crystal  space group  method  remark  result  measured
Mg2Ni3P  P63/mmc, #194  r²SCAN  -  ΔE_hull 0.0 meV/atom; crystal binding energy relative to isolated atoms 3.95 eV atom⁻¹; DOS at E_F 0.58 per eV per atom; unenhanced Sommerfeld coefficient γ 8.16 mJ/(mol K²); ρ 5.61 g cm⁻³  -
LaGa2Al2  I4/mmm, #139  r²SCAN  -  ΔE_hull 0.0 meV/atom; crystal binding energy relative to isolated atoms 3.91 eV atom⁻¹; DOS at E_F 0.45 per eV per atom; unenhanced Sommerfeld coefficient γ 5.30 mJ/(mol K²); ρ 5.44 g cm⁻³  -
LiRaPo2  P4/nmm, #129  r2SCAN+rVV10  -  ΔE_hull 23 meV/atom; crystal binding energy relative to isolated atoms 3.28 eV atom⁻¹; DOS at E_F 0.12 per eV per atom; unenhanced Sommerfeld coefficient γ 1.12 mJ/(mol K²); ρ 7.61 g cm⁻³; SOC-corrected formation energy -1.162 eV atom⁻¹  -
Hf2PdCu3Al2  P3m1, #156  r²SCAN  -  ΔE_hull 27 meV/atom; crystal binding energy relative to isolated atoms 4.94 eV atom⁻¹; DOS at E_F 0.30 per eV per atom; unenhanced Sommerfeld coefficient γ 5.60 mJ/(mol K²); ρ 9.49 g cm⁻³; SOC-corrected formation energy -0.473 eV atom⁻¹  -
glassy 87SiO2·13GeO2  -  r2SCAN+rVV10  a learned potential made the glass; the cells have voids  vibrational entropy (300 K) 1.77 k_B per atom; E_ZPE 102 meV/atom  -
Ti3Ta4Nb4  C2/m, #12  r²SCAN  -  ΔE_hull 31 meV/atom; crystal binding energy relative to isolated atoms 6.48 eV atom⁻¹; DOS at E_F 1.45 per eV per atom; unenhanced Sommerfeld coefficient γ 37.7 mJ/(mol K²); ρ 10.52 g cm⁻³; SOC-corrected formation energy 0.024 eV atom⁻¹  -
Ti4Ni3  P6/mmm  PBEsol+DMFT  -  Sommerfeld coefficient γ 18.641 mJ/(mol K²)  -
Ni4Au5  I4/mmm, #139  PBEsol+DMFT  -  Sommerfeld coefficient γ 55.836 mJ/(mol K²)  -
EuZrS3  Pnma, #62  r²SCAN  -  vibrational contribution to the entropy at 50 K 20.0 J/(mol K); vibrational contribution to the entropy at 100 K 58.0 J/(mol K); vibrational contribution to the entropy at 200 K 121.5 J/(mol K); vibrational contribution to the entropy at 298 K 166.0 J/(mol K); vibrational contribution to the entropy at 600 K 249.5 J/(mol K); vibrational contribution to the entropy at 1000 K 312.5 J/(mol K)  -
Ag2SeO3  P21/c, #14  r²SCAN  -  vibrational contribution to the entropy at 50 K 40.8 J/(mol K); vibrational contribution to the entropy at 100 K 88.2 J/(mol K); vibrational contribution to the entropy at 200 K 155.4 J/(mol K); vibrational contribution to the entropy at 298 K 202.8 J/(mol K); vibrational contribution to the entropy at 600 K 297.0 J/(mol K); vibrational contribution to the entropy at 1000 K 370.8 J/(mol K)  standard entropy = 230.12 J/(mol K)
CsNdP4O12  P21, #4  r²SCAN  -  vibrational contribution to the entropy at 50 K 47 J/(mol K); vibrational contribution to the entropy at 100 K 117 J/(mol K); vibrational contribution to the entropy at 200 K 245 J/(mol K); vibrational contribution to the entropy at 298 K 349 J/(mol K); vibrational contribution to the entropy at 600 K 587 J/(mol K); vibrational contribution to the entropy at 1000 K 792 J/(mol K)  -
MgMnNi4  F-43m, #216  r²SCAN  -  ΔE_hull 36 meV/atom; crystal binding energy relative to isolated atoms 4.09 eV atom⁻¹; DOS at E_F 0.74 per eV per atom; unenhanced Sommerfeld coefficient γ 10.44 mJ/(mol K²); ρ 7.01 g cm⁻³  -
CoPt2S4  Imma, #74  r²SCAN  -  ΔE_hull 98 meV/atom; crystal binding energy relative to isolated atoms 4.41 eV atom⁻¹; DOS at E_F 0.43 per eV per atom; unenhanced Sommerfeld coefficient γ 7.07 mJ/(mol K²); ρ 8.24 g cm⁻³; SOC-corrected formation energy -0.413 eV atom⁻¹  -
Sr2Pt3AgIn4  P-4m2, #115  r²SCAN  -  ΔE_hull 40 meV/atom; crystal binding energy relative to isolated atoms 4.00 eV atom⁻¹; DOS at E_F 0.47 per eV per atom; unenhanced Sommerfeld coefficient γ 11.1 mJ/(mol K²); ρ 9.25 g cm⁻³; SOC-corrected formation energy -0.673 eV atom⁻¹  -
Hf5Fe4Al  P4/mmm, #123  PBEsol+DMFT  -  Sommerfeld coefficient γ 30.31 mJ/(mol K²)  -
RuAg2Cu3  P3m1, #156  PBEsol+DMFT  -  Sommerfeld coefficient γ 14.370 mJ/(mol K²)  -
Cs3Pb2NpSe6  C2/m, #12  r2SCAN+rVV10  -  ΔE_hull 0.0 meV/atom; crystal binding energy relative to isolated atoms 3.70 eV atom⁻¹; DOS at E_F 0.30 per eV per atom; unenhanced Sommerfeld coefficient γ 8.4 mJ/(mol K²); ρ 6.23 g cm⁻³; SOC-corrected formation energy -1.179 eV atom⁻¹  -
VFe2  Fd-3m, #227  PBEsol+DMFT  -  Sommerfeld coefficient γ 19.380 mJ/(mol K²)  -
PbTh2N2  I4/mmm, #139  r²SCAN  -  ΔE_hull 0.0 meV/atom; crystal binding energy relative to isolated atoms 6.41 eV atom⁻¹; DOS at E_F 0.32 per eV per atom; unenhanced Sommerfeld coefficient γ 3.80 mJ/(mol K²); ρ 9.65 g cm⁻³; SOC-corrected formation energy -1.592 eV atom⁻¹  -
Ba2Mg4Sn3Sb  P-4m2, #115  r²SCAN  -  ΔE_hull 67 meV/atom; crystal binding energy relative to isolated atoms 2.93 eV atom⁻¹; DOS at E_F 0.18 per eV per atom; unenhanced Sommerfeld coefficient γ 4.2 mJ/(mol K²); ρ 4.79 g cm⁻³; SOC-corrected formation energy -0.611 eV atom⁻¹  -
In2Ni2BiSb  P-4m2, #115  PBEsol+DMFT  -  Sommerfeld coefficient γ 5.778 mJ/(mol K²)  -
TaMo  P4/nmm, #129  r²SCAN  -  ΔE_hull 15 meV/atom; crystal binding energy relative to isolated atoms 6.98 eV atom⁻¹; DOS at E_F 0.65 per eV per atom; unenhanced Sommerfeld coefficient γ 3.08 mJ/(mol K²); ρ 13.79 g cm⁻³; SOC-corrected formation energy -0.190 eV atom⁻¹  -
Th6RuTe2  P-62m, #189  r2SCAN+rVV10  -  ΔE_hull 12 meV/atom; crystal binding energy relative to isolated atoms 6.25 eV atom⁻¹; DOS at E_F 1.02 per eV per atom; unenhanced Sommerfeld coefficient γ 21.69 mJ/(mol K²); ρ 11.33 g cm⁻³; SOC-corrected formation energy -0.716 eV atom⁻¹  -
Sc2RuSn  P4/mmm, #123  r²SCAN  -  ΔE_hull 34 meV/atom; crystal binding energy relative to isolated atoms 5.05 eV atom⁻¹; DOS at E_F 0.28 per eV per atom; unenhanced Sommerfeld coefficient γ 2.68 mJ/(mol K²); ρ 6.52 g cm⁻³; SOC-corrected formation energy -0.645 eV atom⁻¹  -